Calculated properties

Formula; Symmetry; Method; Hydrostatic bulk modulus [GPa]
monoclinic AgBS2; P21, #4; DFT-r2SCAN; 30.9
Nb2VSb; Ama2; DFT-r2SCAN; 167
rhombohedral BiCu3Se3; R-3, #148; DFT-r2SCAN; 41.6
Rb4CuAgAs2; C2/m; r2SCAN+rVV10; 22.2
tetragonal HfTiAu4; P4/mmm, #123; DFT-r2SCAN; 161
tetragonal Ca5Zn2Ga; I4/mcm, #140; DFT-r2SCAN; 31.7
monoclinic Ca2InN2; C2/m, #12; DFT-r2SCAN; 71.3
monoclinic Ca3La2N4; C2/m, #12; DFT-r2SCAN; 47.8
tetragonal Ba3YMg4; P4/mmm, #123; DFT-r2SCAN; 20.9
orthorhombic TlAgS; Pnma, #62; DFT-r2SCAN; 29.2
rhombohedral Ba2PtAl; R3m, #160; r2SCAN+rVV10; 16.0
hexagonal TaFeB4; P6/mmm, #191; DFT-r2SCAN; 177